When A-site-ordered perovskite YCu$_{3}$Cr$_{4}$O$_{12}$ is calculated with r2SCAN+U (remark: not an altermagnet), the current spin polarization along the optimal direction is 0.00 %, the maximum altermagnetic spin splitting is 0.00 eV and the mean altermagnetic spin-splitting energy ⟨ΔE⟩ is 0.000 eV.